Task: estimate the PBEsol result for ScGaN2 (Pmc21).
Answer: unit cell volume 101.4 Å³ and number of formula units Z 2

Q: What does r2SCAN give for tetragonal ScOF (#109)?
A: The unit cell volume is 166.6 Å³ and the number of atoms in the cell is 12.

Q: What does PBE give for monoclinic RbTaO3?
A: The unit cell volume is 686.8 Å³, the number of formula units Z is 8 and the volume per atom is 17.17 Å³.

Q: What does r²SCAN+rVV10 give for hexagonal Sc2BiTe (#187)?
A: The unit cell volume is 105.6 Å³ and the number of formula units Z is 1.

Task: estimate the HSEsol result for hexagonal SrIn2P2 (#194).
Answer: unit cell volume (Z = 2) 255.1 Å³

Q: What does PBE give for rhombohedral ordered Sn0.2Si0.8C (#160)?
A: The unit cell volume (hexagonal axes, 30 atoms) is 348.2 Å³.

Task: estimate the HSE06 result for rhombohedral Li4RaSb2 (#166).
Answer: unit cell volume (hexagonal axes) 534.3 Å³, number of formula units Z 3 and volume per atom 25.44 Å³

Q: What does LAK give for tetragonal LiBS2 (#122)?
A: The unit cell volume is 239.3 Å³, the number of formula units Z is 4 and the volume per atom is 14.95 Å³.

Q: What does PBEsol give for tetragonal Pd8Ag (#139)?
A: The unit cell volume (Z = 2) is 265.4 Å³.

Task: estimate the r²SCAN+D3(BJ) result for monoclinic HfSn2S2Se4 (#12).
Answer: unit cell volume 453.7 Å³ and number of formula units Z 2

Task: estimate the r2SCAN result for monoclinic Li2ZnSiS4 (#7).
Answer: unit cell volume (16 atoms) 311.0 Å³

Q: What does PBEsol give for hexagonal NiAl (#191)?
A: The unit cell volume (6 atoms) is 82.16 Å³ and the volume per atom is 13.69 Å³.

Task: estimate the r2SCAN result for orthorhombic BaInP (#62).
Answer: unit cell volume (Z = 4) 364.2 Å³ and volume per atom 30.35 Å³

Task: estimate the PBEsol result for orthorhombic SrSnCdSb2 (#36).
Answer: unit cell volume 595.7 Å³ and number of atoms in the cell 20

Task: estimate the r2SCAN result for tetragonal Y5SeS4 (#87).
Answer: unit cell volume 433.0 Å³ and number of formula units Z 2

Q: What does r2SCAN give for CaTiO3 (Fd-3m)?
A: The unit cell volume (80 atoms) is 1006 Å³.

Task: estimate the PET-MAD-S 1.6 (machine-learned potential) result for Cd4Hg2Se2TeS3 (C2).
Answer: unit cell volume (24 atoms) 679.0 Å³ and volume per atom 28.29 Å³

Q: What does HSE06 give for trigonal PbHgZn2Te4 (#156)?
A: The unit cell volume (8 atoms) is 276.8 Å³.

Q: What does PBEsol give for BaIn2SiGe (I4mm)?
A: The unit cell volume (Z = 2) is 253.3 Å³.

Task: estimate the r2SCAN result for tetragonal ZnGa2SnN4 (#82).
Answer: unit cell volume 197.8 Å³ and number of formula units Z 2

Task: estimate the optPBE-vdW result for monoclinic C2H6O6 (#14) (remark: doubtful: it relaxed to a cell whose proportions differ from the given one's by over 8%).
Answer: unit cell volume 246.7 Å³, number of atoms in the cell 28 and volume per atom 8.809 Å³

Task: estimate the r2SCAN result for cubic Al4PN3 (#221).
Answer: unit cell volume (Z = 1) 82.67 Å³

Q: What does PBEsol give for Pd5PbAs (P4/mmm)?
A: The unit cell volume (7 atoms) is 114.9 Å³ and the volume per atom is 16.41 Å³.

Q: What does PBEsol give for AlB2-type HfB2 (P6/mmm)?
A: The unit cell volume is 29.20 Å³ and the number of formula units Z is 1.

Q: What does r²SCAN+D3(BJ)-ATM give for monoclinic C18Br2F10N2S2 (#14)?
A: The unit cell volume (Z = 2) is 958.1 Å³.

Task: estimate the SCAN+rVV10 result for hexagonal AsS (#194).
Answer: unit cell volume 73.38 Å³ and number of formula units Z 2

Q: What does LAK give for Co8Fe4SiGe3 (Pm-3m)?
A: The unit cell volume (16 atoms) is 190.7 Å³.

Q: What does r²SCAN+rVV10 give for monoclinic RbInAs4 (#5)?
A: The unit cell volume (Z = 2) is 368.4 Å³ and the volume per atom is 30.70 Å³.

Task: estimate the HSE06+D3 result for trigonal W4Mo3Se24S14 (#143).
Answer: unit cell volume 1151 Å³ and number of formula units Z 1

Task: estimate the r2SCAN result for orthorhombic NiIr3Ga3 (#65).
Answer: unit cell volume (28 atoms) 405.7 Å³

Q: What does PBEsol give for rhombohedral TiTaC2 (#166)?
A: The unit cell volume (hexagonal axes, Z = 6) is 250.9 Å³ and the volume per atom is 10.45 Å³.

Task: estimate the r²SCAN+D3(BJ) result for monoclinic Ta2O5 (#12).
Answer: unit cell volume (Z = 2) 193.4 Å³ and volume per atom 13.81 Å³